First-principles data

SCAN run on RhTa (space group Pnma) (remark: doubtful: it includes the strain energy of another functional's geometry) finished: total energy with respect to the Pmma structure = 43.08 meV/atom